DFT results

compound & symmetry & system & theory & result \\
\hline
CuAuSn & I4/mmm & (100) surface, 6.1 Å film & r2SCAN & ⟨d_NN⟩ 2.655 Å; slab thickness between the outermost nuclei 4.138 Å; minimum interatomic distance 2.596 Å \\
monoclinic Cd3Au8 & C2/m, monoclinic & on the lattice of Au8Ag3 & r2SCAN & ⟨d_NN⟩ 2.890 Å; Cd-site bond length averaged over the 12 nearest neighbours 2.913 Å \\
tetragonal V7Ta & I4/mmm, tetragonal & +4.5% shear strain between [001] and [100] & r2SCAN & ⟨d_NN⟩ 2.545 Å; distance from vanadium to the closest atom in its first coordination shell 2.519 Å; d_max from V to its first coordination shell 3.165 Å \\
ZrSnPtSe3Te3 & Cm & +2.4% biaxial strain in the (100) plane, other dimensions held & r2SCAN+D3(BJ) & ⟨d_NN⟩ 2.711 Å; distance from platinum to the closest atom in its first coordination shell 2.537 Å; d_max from Pt to its first coordination shell 2.688 Å \\
tetragonal GaAu2BaSi (1 0 0) surface & P4/nmm, tetragonal & 6.8 Å film & r2SCAN & ⟨d_NN⟩ 2.680 Å; slab thickness between the outermost nuclei 5.165 Å; minimum interatomic distance 2.428 Å \\
rhombohedral LaRbS2 & R3m, rhombohedral & on the lattice of CsLaS2 & r2SCAN & ⟨d_NN⟩ 3.076 Å; Rb-site bond length averaged over the 6 nearest neighbours 3.540 Å \\
trigonal Mo2Ta2CN3 & P3m1, trigonal & +1% uniaxial strain along [0001], other dimensions held & r2SCAN & ⟨d_NN⟩ 2.204 Å; distance from carbon to the closest atom in its first coordination shell 2.181 Å; d_max from C to its first coordination shell 2.249 Å \\
cubic GaRhFeZr (1 1 0) surface & F-43m, cubic & 4.3 Å film & r2SCAN & ⟨d_NN⟩ 2.555 Å; slab thickness between the outermost nuclei 2.422 Å; minimum interatomic distance 2.545 Å \\
monoclinic CoIr3Ru (0 0 1) surface & C2/m, monoclinic & 10.1 Å film & PBEsol & ⟨d_NN⟩ 2.569 Å; slab thickness between the outermost nuclei 8.158 Å; minimum interatomic distance 2.543 Å \\
rhombohedral Al2Ga2Sc3N7 & R-3m, rhombohedral & on the lattice of Sc3In2Al2N7 & HSE06 & ⟨d_NN⟩ 2.195 Å; Ga-site bond length averaged over the 6 nearest neighbours 2.198 Å \\
monoclinic Cr2Nb2Ti3 & C2/m, monoclinic & on the lattice of Ti3Nb2Mo2 & r2SCAN & ⟨d_NN⟩ 2.672 Å; Cr-site bond length averaged over the 14 nearest neighbours 2.934 Å \\
monoclinic Sn4Ni3 & C2/m, monoclinic & +3.6% shear strain between [010] and [100] & r2SCAN & ⟨d_NN⟩ 2.573 Å; distance from tin to the closest atom in its first coordination shell 2.534 Å; d_max from Sn to its first coordination shell 2.945 Å \\